Within PBEsol, K$_2$MoO$_4$ (Fddd, #70) is found to have a cell volume V of 1078 Å³, a number of atoms in the cell of 56 and a volume per atom of 19.25 Å³.
Within r2SCAN+D3, N$_2$S$_5$O$_4$I$_4$ (C2, #5) is found to have a cell volume V (Z = 2) of 854.7 Å³.
WAs$_2$O$_7$ (P2$_1$/c, #14) was studied in LDA, where its cell volume V equals 543.8 Å³ and its number of formula units Z equals 4.
ZnBeSe$_2$ (Pmc2$_1$, #26) was studied in HSE06, where its cell volume V equals 159.6 Å³ and its number of formula units Z equals 2.
Ca$_3$SbN (Pm$\bar{3}$m, #221) was studied in r2SCANh, where its cell volume V (5 atoms) equals 113.8 Å³.
CoPS (P2$_1$/c, #14) was studied in r2SCAN+rVV10, where its cell volume V equals 160.1 Å³, its number of atoms in the cell equals 12 and its volume per atom equals 13.34 Å³.
BaAg2Te2 (P-3m1) was studied in WC, where its cell volume V (Z = 1) equals 148.3 Å³.
Zr$_2$TiSnS$_8$ (C2/m, #12) was studied in LDA, where its cell volume V equals 505.9 Å³, its number of formula units Z equals 2 and its volume per atom equals 21.08 Å³.